DFT results

1. HfTiSi₄ [C2/m]: DFT-HSE06 volume of the conventional unit cell 179.7 Å³, number of atoms in the cell 12
2. La₂RhBi₄ [P4̄m2]: r2SCAN+rVV10 unit cell volume 210.6 Å³, number of atoms in the cell 7
3. C11H15Cl6NO3 [P21]: r2SCAN+rVV10 unit cell volume (72 atoms) 821.5 Å³, volume per atom 11.41 Å³
4. CeScCdH₇ [P1̄]: r2SCAN+rVV10 volume of the unit cell 830.4 Å³, number of formula units Z 8, volume per atom 10.38 Å³
5. NbNi₂Al₅ [I4/mmm]: SCAN+rVV10 cell volume V 217.9 Å³, number of formula units Z 2
6. FePd₇ [Fm3̄m]: r2SCAN+rVV10 cell volume (32 atoms) 463.8 Å³
7. YBr₃(ClO₂)₂ [C2/m]: r2SCAN+rVV10 volume of the unit cell (Z = 2) 476.0 Å³
8. hcp Zn [P6₃/mmc]: HSEsol conventional cell volume (2 atoms) 29.20 Å³
9. Hf₂CSb [P6₃/mmc]: DFT-r2SCAN cell volume 138.8 Å³, number of atoms in the cell 8, volume per atom 17.35 Å³
10. MnAu5 [P-62m]: DFT-HSE06 unit cell volume 104.5 Å³, number of atoms in the cell 6, volume per atom 17.42 Å³
11. CaPd₂In [Fm3̄m]: DFT-PBE unit cell volume (16 atoms) 313.6 Å³
12. BaCrO₄ [I4₁/a]: DFT-r2SCAN unit cell volume (Z = 4) 375.6 Å³, volume per atom 15.65 Å³
13. Na [Im3̄m]: DFT-r2SCAN cell volume V 75.41 Å³, number of atoms in the cell 2
14. HfIn3N4 [Pm-3m]: SevenNet-l3i5 (machine-learned potential) conventional cell volume 100.8 Å³, number of atoms in the cell 8, volume per atom 12.60 Å³
15. 21R-SiC [R3m]: GFN1-xTB (tight binding) cell volume V (hexagonal axes, Z = 21) 473.9 Å³
16. Hf₄MoSe₈Te₂ [P3m1]: rev-vdW-DF2 conventional cell volume (15 atoms) 371.0 Å³
17. GaB3As2BiSb [Cm]: PET-OMat-S (machine-learned potential) volume of the unit cell (16 atoms) 309.9 Å³, volume per atom 19.37 Å³
18. L12 Fe₃Pt: DFT-PBEsol unit cell volume (4 atoms) 49.30 Å³
19. CaAl₆ [Pm3̄m]: DFT-PBEsol cell volume V 229.2 Å³, number of formula units Z 1, volume per atom 32.74 Å³
20. Ta₄PtZn₂ [P6₂22]: DFT-r2SCAN unit cell volume (21 atoms) 339.8 Å³
21. BaSrInNbO₆ [F4̄3m]: DFT-r2SCAN volume of the unit cell 560.0 Å³, number of atoms in the cell 40
22. ZrAuCuAl [F4̄3m]: DFT-HSE06 unit cell volume (16 atoms) 267.1 Å³, volume per atom 16.70 Å³
23. Ru₄GeSi [P4/mmm]: DFT (LDA) unit cell volume 87.84 Å³, number of formula units Z 1
24. La4Sc2O9 [P3m1]: DFT-r2SCAN volume of the unit cell 220.7 Å³, number of atoms in the cell 15
25. InCu₂Sb [P2₁/m]: DFT-PBEsol volume of the unit cell 141.7 Å³, number of formula units Z 2, volume per atom 17.71 Å³
26. Ir₃Rh [Pm3̄m]: DFT-HSE06 cell volume V (Z = 1) 55.39 Å³
27. HoTaF₈ [Cccm]: DFT-r2SCAN cell volume V (40 atoms) 663.6 Å³
28. Zn₂PBr [R3m]: PBE+D3(BJ) unit-cell volume (hexagonal axes) 279.9 Å³, number of formula units Z 3
29. BeTe [F-43m]: r2SCAN, at 300 K with vibrations cell volume V (8 atoms) 183.3 Å³
30. wurtzite BP [P6₃mc]: PET-OMAD-S+D3(BJ) (machine-learned potential) unit cell volume (Z = 2) 45.23 Å³
31. ScZn₂BiO₆ [R3]: r2SCAN+D3(BJ)-ATM cell volume V (hexagonal axes) 347.5 Å³, number of formula units Z 3
32. orthorhombic GeTe: r2SCAN+rVV10 unit cell volume 215.7 Å³, number of atoms in the cell 8, volume per atom 26.96 Å³